Calculated properties

Crystal; Space group; Method; Remark; Result
triclinic C11H14N2OS; P-1, triclinic; r2SCAN+rVV10; -; volume of the conventional unit cell (58 atoms) 533.6 Å³
SrCdPF; P4/nmm; DFT (r2SCAN); -; volume of the conventional unit cell (8 atoms) 161.9 Å³
Hf2W3N5; I4/mmm; DFT-LDA; -; "volume of the conventional unit cell 208.4 Å³; number of formula units Z 2"
Ce2PBr2; P-3m1; r2SCAN+rVV10; -; "volume of the conventional unit cell 151.8 Å³; number of formula units Z 1"
WMo3; P2/m; EAM (force field); -; "volume of the conventional unit cell 63.00 Å³; number of formula units Z 1"
rock-salt YS; -; LAK; -; "volume of the conventional unit cell 174.2 Å³; number of atoms in the cell 8"
Rb2Ir3O8; C2/m; DFT (r2SCAN); -; "volume of the conventional unit cell (26 atoms) 418.1 Å³; volume per atom 16.08 Å³"
rhombohedral Br1 Cu1 O2 Sr2; R-3m, rhombohedral; r2SCAN+rVV10; -; "volume of the conventional unit cell (hexagonal axes) 394.7 Å³; number of atoms in the cell 18"
rhombohedral Cd1 Mn1 Te2; R3m, rhombohedral; SevenNet-0+D3(BJ) (machine-learned potential); not the ground state; "volume of the conventional unit cell (hexagonal axes) 388.8 Å³; number of atoms in the cell 12"
rhombohedral Ta3 W2; R-3m, rhombohedral; OFR2; -; volume of the conventional unit cell (hexagonal axes, Z = 3) 252.9 Å³
monoclinic Pt2 Se6 Sn1; C2/m, monoclinic; rev-vdW-DF2; -; "volume of the conventional unit cell 423.1 Å³; number of atoms in the cell 18"
B3 HfN; -; DFT (PBEsol); -; "volume of the conventional unit cell 114.8 Å³; number of formula units Z 4"
tetragonal Ge1 La1 N1 Pt1; P4/nmm, tetragonal; PET-OMat-S (machine-learned potential); -; volume of the conventional unit cell (8 atoms) 142.7 Å³
orthorhombic Co1 Ni4 Pt3; Imm2, orthorhombic; DFT (r2SCAN); -; volume of the conventional unit cell (Z = 2) 201.1 Å³
monoclinic Bi2 Se3; C2/m, monoclinic; HSE06+D3; -; "volume of the conventional unit cell (Z = 4) 532.2 Å³; volume per atom 26.61 Å³"
orthorhombic Au9 Ca2 Zn3; C222, orthorhombic; DFT (r2SCAN); -; "volume of the conventional unit cell 520.5 Å³; number of formula units Z 2"
monoclinic C2 Nb1 Ta1; C2, monoclinic; PET-OMat-S (machine-learned potential); -; "volume of the conventional unit cell 295.8 Å³; number of formula units Z 6; volume per atom 12.33 Å³"
hexagonal Nb3 Se6 V1; P6_322, hexagonal; DFT (r2SCAN); -; "volume of the conventional unit cell 406.4 Å³; number of formula units Z 2; volume per atom 20.32 Å³"
orthorhombic Ge1 Sn1 Sr2 Te5; Cmc2_1, orthorhombic; r2SCAN+rVV10; -; "volume of the conventional unit cell (36 atoms) 1194 Å³; volume per atom 33.17 Å³"
bcc Pb; -; DFT-LDA; -; "volume of the conventional unit cell 57.25 Å³; number of atoms in the cell 2"
cubic Cd1 Mg3 S4; P-43m, cubic; vdW-DF3-opt2; -; "volume of the conventional unit cell (8 atoms) 186.7 Å³; volume per atom 23.33 Å³"
orthorhombic Al5 As4 P1; Imm2, orthorhombic; PET-OMat-S (machine-learned potential); -; "volume of the conventional unit cell 459.5 Å³; number of formula units Z 2"
NaNbMoO6; P21; DFT (r2SCAN); -; "volume of the conventional unit cell 461.2 Å³; number of formula units Z 4"
rhombohedral As25 Ga25 Sb1 Tl1; R3, rhombohedral; r2SCANh; -; volume of the conventional unit cell (hexagonal axes, Z = 3) 3593 Å³
monoclinic Au1 Br5 Tl2; C2/m, monoclinic; r2SCAN+rVV10; -; "volume of the conventional unit cell 497.4 Å³; number of atoms in the cell 16; volume per atom 31.09 Å³"
cubic Au1 Cu1 Ga1 Mg1; F-43m, cubic; MACE-MPA-0 (machine-learned potential); -; "volume of the conventional unit cell 255.2 Å³; number of atoms in the cell 16"
trigonal As3 B2 Ga1; P3m1, trigonal; DFT (r2SCAN); -; "volume of the conventional unit cell 99.35 Å³; number of atoms in the cell 6"
fcc YH2; -; LAK; -; volume of the conventional unit cell (12 atoms) 145.0 Å³
trigonal Ga1 In3 P4; P3m1, trigonal; DFT (PBEsol); -; "volume of the conventional unit cell 192.3 Å³; number of formula units Z 1"
tetragonal Hg1 Mg1 S2; P4/mmm, tetragonal; DFT (PBEsol); -; "volume of the conventional unit cell 76.83 Å³; number of atoms in the cell 4; volume per atom 19.21 Å³"
triclinic F6 Ni1 V1; P-1, triclinic; r2SCAN+U; -; "volume of the conventional unit cell 96.48 Å³; number of formula units Z 1; volume per atom 12.06 Å³"
Rb2Ag2TiSe4; C222; BEEF-vdW; -; volume of the conventional unit cell (18 atoms) 557.2 Å³